According to r²SCAN+rVV10, Cs(C2HO4)(C2H2O4)·2H2O (space group P-1) has a splitting of the top two valence bands of 0.00 eV.